O₆Sr₃W (No. 148), hole trapped by its own lattice distortion by r2SCAN → self-trapping energy 0.86 eV, energy level above the valence band maximum 2.30 eV, distortion energy E_dist 1.44 eV
Ba2MgMoO6 (Fm-3m), self-trapped hole by r2SCAN → self-trapping energy 0.47 eV, energy level above the valence band maximum 1.59 eV, distortion energy E_dist 1.12 eV, hopping energy barrier E_hop 0.15 eV
La2MgTiO6 (P21/c), self-trapped hole by r2SCAN → self-trapping energy 0.38 eV, energy level above the valence band maximum 1.45 eV, distortion energy E_dist 1.07 eV
Ga₂MgS₂Se₂ (No. 166), hole trapped by its own lattice distortion by r²SCAN+rVV10 → self-trapping energy 0.06 eV, energy level above the valence band maximum 0.75 eV, distortion energy E_dist 0.69 eV
berlinite (AlO₄P), hole trapped by its own lattice distortion by r2SCAN → self-trapping energy 0.79 eV, energy level above the valence band maximum 2.15 eV, distortion energy E_dist 1.36 eV, hopping energy barrier E_hop 0.13 eV
CaMg(AsO4)F (C2/c), self-trapped hole by r2SCAN → self-trapping energy 1.13 eV, energy level above the valence band maximum 2.77 eV, distortion energy E_dist 1.64 eV
H₂I₃O₉Rb (No. 1), hole trapped by its own lattice distortion by r2SCAN → self-trapping energy 0.75 eV, energy level above the valence band maximum 2.22 eV, distortion energy E_dist 1.47 eV
MgCdGe2As4 (I-4), self-trapped electron by r²SCAN+rVV10 (remark: no self-trapped carrier was found) → self-trapping energy 0.00 eV
B₂CsNbO₆ (No. 31), hole trapped by its own lattice distortion by r2SCAN → self-trapping energy 0.85 eV, energy level above the valence band maximum 2.51 eV, distortion energy E_dist 1.66 eV, hopping energy barrier E_hop 0.39 eV
Cl₂O₂W (No. 26), hole trapped by its own lattice distortion by r²SCAN+rVV10 → self-trapping energy 0.69 eV, energy level above the valence band maximum 1.83 eV, distortion energy E_dist 1.14 eV, hopping energy barrier E_hop 0.13 eV
MgZnSe2 (I-42d), self-trapped hole by r²SCAN+rVV10 (remark: no self-trapped carrier was found) → self-trapping energy 0.00 eV
Ti2Pd2AlSb (I-42d), self-trapped hole by r2SCAN (remark: no self-trapped carrier was found) → self-trapping energy 0.00 eV
TlAlGeS3 (P21/m), self-trapped hole by r2SCAN (remark: no self-trapped carrier was found) → self-trapping energy 0.00 eV
pseudowollastonite-type O₃SiSr, hole trapped by its own lattice distortion by r2SCAN → self-trapping energy 0.90 eV, energy level above the valence band maximum 2.38 eV, distortion energy E_dist 1.48 eV, hopping energy barrier E_hop 0.43 eV
MgO₆PdPt₂ (No. 65), hole trapped by its own lattice distortion by r2SCAN (remark: no self-trapped carrier was found) → self-trapping energy 0.00 eV
BaO₃Ti (No. 20), hole trapped by its own lattice distortion by r2SCAN → self-trapping energy 0.67 eV, energy level above the valence band maximum 1.95 eV, distortion energy E_dist 1.28 eV
B₂BeNa₂O₅ (No. 15), self-trapped electron polaron by r2SCAN → self-trapping energy 0.39 eV, level position below the CBM 2.83 eV, distortion energy E_dist 2.44 eV
Nb₃O₂₄Sc₁₁ (No. 1), hole trapped by its own lattice distortion by r2SCAN → self-trapping energy 0.74 eV, energy level above the valence band maximum 1.94 eV, distortion energy E_dist 1.20 eV
C₃₂H₂₈F₆N₈O₄Zn (No. 2), self-trapped electron polaron by r²SCAN+rVV10 → self-trapping energy 0.20 eV, level position below the CBM 0.59 eV, distortion energy E_dist 0.39 eV
MgO₄Se (No. 63), hole trapped by its own lattice distortion by r2SCAN → self-trapping energy 0.73 eV, energy level above the valence band maximum 2.09 eV, distortion energy E_dist 1.36 eV
CsBiF6 (R-3), self-trapped hole by r2SCAN → self-trapping energy 1.51 eV, energy level above the valence band maximum 4.11 eV, distortion energy E_dist 2.60 eV
BaO₂Zn (No. 152), self-trapped electron polaron by r2SCAN (remark: no self-trapped carrier was found) → self-trapping energy 0.00 eV
Cu₂GeSe₃ (No. 9), hole trapped by its own lattice distortion by r2SCAN (remark: no self-trapped carrier was found) → self-trapping energy 0.00 eV
O₈P₂SnSrZn (No. 2), self-trapped electron polaron by r2SCAN → self-trapping energy 1.11 eV, level position below the CBM 2.59 eV, distortion energy E_dist 1.48 eV
BiMgVO5 (P21/c), self-trapped hole by r2SCAN → self-trapping energy 0.47 eV, energy level above the valence band maximum 1.23 eV, distortion energy E_dist 0.76 eV, hopping energy barrier E_hop 0.14 eV
Sr3GaN3 (P63/m), self-trapped electron by r2SCAN (remark: no self-trapped carrier was found) → self-trapping energy 0.00 eV
BaGaSnH (P3m1), self-trapped electron by r2SCAN (remark: no self-trapped carrier was found) → self-trapping energy 0.00 eV